Simulation summary

[r2SCAN] MgNiAl9 in P63/mmc (remark: metallic, and in good metals electrons carry most of the heat): bulk over shear modulus = 2.25, longitudinal sound speed = 6.66 km/s, transverse sound speed = 3.52 km/s, mean sound speed = 3.93 km/s, Debye temperature = 455 K, minimum lattice thermal conductivity = 1.1 W/(m K)
[r2SCAN+rVV10] Bi3 Ca1 S6 in P2₁/m, monoclinic (remark: metallic, and in good metals electrons carry most of the heat): bulk over shear modulus = 2.77, longitudinal sound speed = 3.40 km/s, transverse sound speed = 1.68 km/s, mean sound speed = 1.88 km/s, Debye temperature = 191 K, minimum lattice thermal conductivity = 0.44 W/(m K)
[r2SCAN] zircon-type yttrium orthovanadate: bulk over shear modulus = 2.64, longitudinal sound speed = 7.04 km/s, transverse sound speed = 3.53 km/s, mean sound speed = 3.96 km/s, Debye temperature = 497 K, minimum lattice thermal conductivity = 1.4 W/(m K)
[r2SCAN] aluminum metaphosphate (AlP₃O₉) in Cc, monoclinic: bulk over shear modulus = 1.17, longitudinal sound speed = 7.51 km/s, transverse sound speed = 4.75 km/s, mean sound speed = 5.22 km/s, Debye temperature = 685 K, minimum lattice thermal conductivity = 1.8 W/(m K)
[r2SCAN] Ge4 P4 Ru1 in P1, triclinic: bulk over shear modulus = 1.34, longitudinal sound speed = 6.55 km/s, transverse sound speed = 4.01 km/s, mean sound speed = 4.42 km/s, Debye temperature = 501 K, minimum lattice thermal conductivity = 1.2 W/(m K)
[r2SCAN] Al1 Ca2 Rh2 in C2/c, monoclinic (remark: metallic, and in good metals electrons carry most of the heat): bulk over shear modulus = 2.38, longitudinal sound speed = 4.94 km/s, transverse sound speed = 2.56 km/s, mean sound speed = 2.87 km/s, Debye temperature = 311 K, minimum lattice thermal conductivity = 0.74 W/(m K)
[r2SCAN] Co1 Fe14 Si1 in Cmmm, orthorhombic (remark: metallic, and in good metals electrons carry most of the heat): bulk over shear modulus = 2.34, longitudinal sound speed = 5.98 km/s, transverse sound speed = 3.12 km/s, mean sound speed = 3.49 km/s, Debye temperature = 459 K, minimum lattice thermal conductivity = 1.3 W/(m K)
[r2SCAN+rVV10] potassium calcium bromide (KCaBr₃) in Pnma, orthorhombic: bulk over shear modulus = 2.10, longitudinal sound speed = 3.31 km/s, transverse sound speed = 1.79 km/s, mean sound speed = 1.99 km/s, Debye temperature = 186 K, minimum lattice thermal conductivity = 0.38 W/(m K)
[r2SCAN] Nb5 Zn1 in P4/mmm, tetragonal (remark: metallic, and in good metals electrons carry most of the heat): bulk over shear modulus = 4.24, longitudinal sound speed = 5.11 km/s, transverse sound speed = 2.17 km/s, mean sound speed = 2.45 km/s, Debye temperature = 282 K, minimum lattice thermal conductivity = 0.78 W/(m K)
[r2SCAN] KVO₂(IO₃)₂·H₂O in P2₁2₁2₁, orthorhombic: bulk over shear modulus = 1.94, longitudinal sound speed = 3.36 km/s, transverse sound speed = 1.86 km/s, mean sound speed = 2.07 km/s, Debye temperature = 255 K, minimum lattice thermal conductivity = 0.67 W/(m K)
[r2SCAN] Nb6RhGa in Pm-3 (remark: metallic, and in good metals electrons carry most of the heat): bulk over shear modulus = 2.30, longitudinal sound speed = 5.85 km/s, transverse sound speed = 3.07 km/s, mean sound speed = 3.43 km/s, Debye temperature = 396 K, minimum lattice thermal conductivity = 1.0 W/(m K)
[r2SCAN] type-IV clathrate silicon: bulk over shear modulus = 1.60, longitudinal sound speed = 8.48 km/s, transverse sound speed = 4.95 km/s, mean sound speed = 5.49 km/s, Debye temperature = 573 K, minimum lattice thermal conductivity = 1.3 W/(m K); vs lab value: Si (cubic, Fd-3m): longitudinal speed of sound 8.98 km/s (0 K), transverse speed of sound 5.3 km/s; Si (phase not stated): Debye temperature 647 K (elastic-limit (low-temperature) value, semiconducting phase)
[r2SCAN] Al1 Co3 Si5 in C2/c, monoclinic (remark: metallic, and in good metals electrons carry most of the heat): bulk over shear modulus = 2.89, longitudinal sound speed = 7.32 km/s, transverse sound speed = 3.57 km/s, mean sound speed = 4.01 km/s, Debye temperature = 509 K, minimum lattice thermal conductivity = 1.5 W/(m K)
[r2SCAN] Cu2 La1 Mg6 in P4/mmm, tetragonal (remark: metallic, and in good metals electrons carry most of the heat): bulk over shear modulus = 2.72, longitudinal sound speed = 4.57 km/s, transverse sound speed = 2.27 km/s, mean sound speed = 2.55 km/s, Debye temperature = 272 K, minimum lattice thermal conductivity = 0.65 W/(m K)
[r2SCAN] Ge1 Pt2 Sc2 Si3 in Cm, monoclinic (remark: metallic, and in good metals electrons carry most of the heat): bulk over shear modulus = 2.13, longitudinal sound speed = 5.25 km/s, transverse sound speed = 2.82 km/s, mean sound speed = 3.15 km/s, Debye temperature = 370 K, minimum lattice thermal conductivity = 0.94 W/(m K)
[r2SCAN+rVV10] InGeS3 in C2/m: bulk over shear modulus = 1.89, longitudinal sound speed = 3.70 km/s, transverse sound speed = 2.06 km/s, mean sound speed = 2.30 km/s, Debye temperature = 242 K, minimum lattice thermal conductivity = 0.54 W/(m K)